r2SCAN+rVV10 with HSE06 band edges run on molybdenite (MoS₂) (space group No. 194), point defect Pd(Mo) finished: zero-phonon line for electron capture in charge state 0 = 0.80 eV, E_rel (e⁻ capture at q = 0) = 0.12 eV, ⟨ħω⟩ (e⁻ capture, initial q = 0) = 26 meV, lower bound on the Huang–Rhys factor S for electron capture in charge state 0 = 4.5, classical energy barrier to non-radiative electron capture by the defect in charge state 0 = 0.98 eV, free-to-bound emission peak (radiative electron capture, initial q = 0) = 0.68 eV
r2SCAN+rVV10 run on BaCaZnAs₂ (space group No. 36) finished: elastic tensor component C11 = 110 GPa, elastic tensor component C12 = 39.8 GPa, elastic tensor component C13 = 25.5 GPa, elastic tensor component C22 = 93.3 GPa, elastic tensor component C23 = 30.2 GPa, elastic tensor component C33 = 66.6 GPa